First-principles data

Calculations on AlFeCrHf (space group F-43m) with r2SCAN yield an average partial charge on hafnium by Bader partitioning of 1.14 e, an average partial charge on chromium by Bader partitioning of -0.38 e, an average partial charge on iron by Bader partitioning of -1.42 e and an average partial charge on aluminum by Bader partitioning of 0.66 e.